{"compound": "monoclinic AuSn2As3", "space_group": "Cc", "method": "r²SCAN with spin–orbit coupling", "remark": "The undoped crystal's own electrons and holes change the coefficient by 10 μV/K or more up to 10²⁰ per cm³ at 300 K, up to 10²⁰ at 600 K and up to 10²¹ at 900 K, and the second set's often at heavier doping and lower temperature too. Those values, of which some even have their sign reversed, hang on the overlap, and on giving electrons and holes the same relaxation time. r2SCAN can close a real gap. HSE06 gives these bands no gap", "undoped conductivity over relaxation time (best conducting, 300 K) [×10¹⁸ per Ω m s]": 56, "undoped conductivity over relaxation time (best conducting, 600 K) [×10¹⁸ per Ω m s]": 59, "undoped conductivity over relaxation time (best conducting, 900 K) [×10¹⁸ per Ω m s]": 66, "undoped conductivity over relaxation time (second, 300 K) [×10¹⁸ per Ω m s]": 27, "undoped conductivity over relaxation time (second, 600 K) [×10¹⁸ per Ω m s]": 31, "undoped conductivity over relaxation time (second, 900 K) [×10¹⁸ per Ω m s]": 37}
{"compound": "SiBaBOx glass (Si:Ba:B = 38:35:27)", "method": "r²SCAN+rVV10", "remark": "a learned potential made the glass", "electronic dielectric constant": 2.68, "static dielectric constant": 8.55}
{"compound": "monoclinic LiTlZnBr4", "space_group": "P21/m", "method": "r²SCAN+rVV10", "energy above hull [meV/atom]": 34, "cohesive energy [eV/atom]": 2.83, "density [g/cm³]": 4.96, "formation energy with spin-orbit coupling [eV/atom]": -1.150}
{"compound": "rhombohedral In4AlPSb4", "space_group": "R3m", "method": "DFT (r2SCAN)", "volume [Å³ per atom]": 32}
{"compound": "Ni12IrZn3", "space_group": "P4/mmm", "method": "DFT (r2SCAN)", "mean Bader basin volume (Ni) [Å³]": 10.9, "mean Bader basin volume (Ir) [Å³]": 15.8, "mean Bader basin volume (Zn) [Å³]": 10.5}
{"compound": "trigonal GeAlSbSe", "space_group": "P3m1", "method": "rev-vdW-DF2", "lowest optical phonon at the zone centre (negative if imaginary) [cm⁻¹]": 50.22}
{"compound": "monoclinic Zn2Sn3O8", "space_group": "C2/m", "system": "at a temperature of 600 K", "method": "DFT (r2SCAN)", "median free path (heat carriers) [nm]": 68, "median speed (heat carriers) [km/s]": 3.2, "median lifetime (heat carriers) [ps]": 18}
{"compound": "orthorhombic In6PSb5", "space_group": "C222", "method": "hybrid DFT (HSE06)", "calculated smallest direct gap [eV]": 0.343}
{"compound": "Sm2Tc2O7", "space_group": "Fd-3m", "method": "r²SCAN shifted to the HSE06 gap", "remark": "4f levels left out", "refractive index at long wavelengths": 2.29, "electronic permittivity": 5.26, "refractive index at 589 nm": 2.40, "Abbe number": 14, "onset of direct absorption at 1 per μm [eV]": 3.06, "calculated onset above band gap [eV]": 0.22}
{"compound": "Gd3ZnAlS7", "space_group": "P63", "method": "r²SCAN and HSE06", "largest shear thickness coupling k2 [%]": 4.9, "largest clamped film e31f [C/m²]": 0.50, "largest harvesting figure [GPa]": 1.9}
{"compound": "hexagonal Sc3RuGa2Al3(10-10) surface", "space_group": "P-62m", "system": "5.7 Å thick", "method": "DFT-PBEsol", "density of states within about 0.2 eV of the Fermi level [states/eV per atom]": 1.166}
{"compound": "monoclinic Rb2Li2CeSe4", "space_group": "C2/m", "method": "r²SCAN+rVV10", "bulk modulus [GPa]": 31}